Simulation summary

Within LDA, W5Ti3 (Im-3m) is found to have a unit cell volume of 241.6 Å³ and a number of formula units Z of 2.
Within r²SCAN, GaAcO3 (Pm-3m) is found to have a unit cell volume of 61.35 Å³ and a number of formula units Z of 1.
Al2ZnO4 spinel was studied in HSE06, where its unit cell volume (56 atoms) equals 527.5 Å³.
Within PBEsol, Cd2SiGeP3As (P1) is found to have a unit cell volume (8 atoms) of 177.5 Å³.
Within PBEsol+U, GeHf3O8 (P2/m) is found to have a unit cell volume (12 atoms) of 140.0 Å³ and a volume per atom of 11.66 Å³.
RbNCO (R3m) was studied in LAK, where its unit cell volume (hexagonal axes, 12 atoms) equals 265.0 Å³.
TiZrBa2O6 (P4/mmm) was studied in PBEsol, where its unit cell volume equals 136.0 Å³ and its number of formula units Z equals 1.
Within r²SCANh, GaInTe2 (C2/m) is found to have a unit cell volume of 550.9 Å³, a number of formula units Z of 4 and a volume per atom of 34.43 Å³.
Ga4Mo3 (Immm) was studied in PET-OMat-S (machine-learned potential), where its unit cell volume equals 215.6 Å³ and its number of formula units Z equals 2.
TaTiO4 (P-4m2) was studied in PBEsol, where its unit cell volume equals 60.38 Å³ and its number of formula units Z equals 1.
LaFCl2 (R3m) was studied in rev-vdW-DF2, where its unit cell volume (hexagonal axes) equals 287.5 Å³, its number of atoms in the cell equals 12 and its volume per atom equals 23.96 Å³.
Within r²SCAN+D3(BJ)-ATM, Au2CsF7 (C2/c) is found to have a unit cell volume of 738.7 Å³ and a number of formula units Z of 4.
Within PBE+D3(BJ), TaWSe4 (Pmmn) is found to have a unit cell volume of 246.7 Å³, a number of atoms in the cell of 12 and a volume per atom of 20.56 Å³.
Within PBE, AlAsO4 (P21/c) is found to have a unit cell volume (12 atoms) of 112.2 Å³ and a volume per atom of 9.350 Å³.
orthorhombic TaLaO4 was studied in PBEsol, where its unit cell volume (24 atoms) equals 323.9 Å³.
Within PBEsol, Ni2In-type Rb2S is found to have a unit cell volume (Z = 2) of 190.4 Å³.
Within rVV10, CO2-III is found to have a unit cell volume of 164.2 Å³, a number of formula units Z of 4 and a volume per atom of 13.68 Å³.
Within WC, Hf3MgAs4 (Pm-3m) is found to have a unit cell volume of 156.9 Å³ and a number of formula units Z of 1.
CuCo2Ge3 (P2_1/c) was studied in r²SCAN, where its unit cell volume (72 atoms) equals 995.0 Å³.
IrSnLi4O6 (C2) was studied in r²SCAN, where its unit cell volume equals 231.1 Å³, its number of atoms in the cell equals 24 and its volume per atom equals 9.630 Å³.
Within SevenNet-l3i5 (machine-learned potential), TiPbO3 (Amm2) is found to have a unit cell volume (10 atoms) of 131.1 Å³.
Al3Ru7 (C2/m) was studied in r²SCAN, where its unit cell volume equals 272.4 Å³ and its number of formula units Z equals 2.
Pd5MgAs (P4/mmm) was studied in MACE-MPA-0 (machine-learned potential), where its unit cell volume equals 113.0 Å³ and its number of formula units Z equals 1.
CoGaSn (F-43m) was studied in PBEsol, where its unit cell volume equals 200.7 Å³ and its number of atoms in the cell equals 12.